Simulation summary

formula, space group, functional, result
Sr4O2(SO4)S, P1, r2SCAN, volume of the unit cell (72 atoms) 1298 Å³
Mg2GaAsN4, Pmn21, HSE06, unit cell volume 187.7 Å³; number of atoms in the cell 16
Ca2In3As3, P4mm, SevenNet-l3i5 (machine-learned potential), cell volume V 207.3 Å³; number of formula units Z 1
Ca3Pt2Ga3, Cmcm, r2SCAN, unit cell volume (Z = 4) 694.1 Å³; volume per atom 21.69 Å³
Sc3W2Se, Immm, HSE06, volume of the unit cell 235.6 Å³; number of atoms in the cell 12
FeNiZn2, P4/mmm, r2SCAN, unit cell volume 48.47 Å³; number of formula units Z 1
OsSb2, Pnnm, PET-OMAD-S (machine-learned potential), cell volume V 127.4 Å³; number of formula units Z 2
InGa2AlSbAs3, Cm, SevenNet-l3i5 (machine-learned potential), cell volume V (16 atoms) 424.3 Å³; volume per atom 26.52 Å³
RuSe2, Pa-3, r2SCAN, cell volume 212.8 Å³; number of atoms in the cell 12; volume per atom 17.74 Å³
PbZnSeTe, P3m1, r2SCAN+rVV10, unit cell volume 132.8 Å³; number of formula units Z 1; volume per atom 33.19 Å³
Ca2LuReO6, P2_1/c, r2SCAN, unit cell volume 251.6 Å³; number of atoms in the cell 20; volume per atom 12.58 Å³
TaTi3P4, C2, r2SCAN, conventional cell volume 249.5 Å³; number of formula units Z 2
HfNbCu2, R3m, r2SCAN, "unit-cell volume (hexagonal axes, Z = 15) 928.8 Å³; volume per atom 15.48 Å³"
ScGe2SbS5, P3m1, rev-vdW-DF2, cell volume (Z = 1) 192.2 Å³
As2Se3, C2/m, rev-vdW-DF2, unit-cell volume (20 atoms) 486.1 Å³
In2O, Pn-3m, LDA, volume of the conventional unit cell 121.7 Å³; number of formula units Z 2